First-principles data

crystal & space group & method & magnetic moment per atom [μB/atom] \\
\hline
intermetallic TiTa$_2$Cr & P4/mmm, #123 & r2SCAN & 0.00 \\